First-principles data

With r²SCAN+rVV10, we obtain for Ba2Br3Cl (P-4m2) a V_zz at the Ba nucleus of -0.75 ×10²¹ V/m², an EFG asymmetry (Ba) of 0.98, an absolute value of eQV_zz/h at the barium nucleus of 4.29 MHz, a highest NQR transition frequency for Ba of 2.46 MHz, a V_zz at the Cl nucleus of -0.31 ×10²¹ V/m² and an EFG asymmetry (Cl) of 0.00. With r²SCAN, we obtain for ZrFeP (P-62m) an E_f of -1.02 eV atom⁻¹. With r²SCAN, we obtain for Si (Ia-3) (+3% uniaxial strain along [001]) a lowest zone-center optical phonon frequency (negative if imaginary) of 174.5 cm⁻¹. Calculations on HfRu6Zn (P-6m2) with r²SCAN+rVV10 yield an electronic density of states near the Fermi level (within about 0.4 eV) of 1.069 states/eV per atom.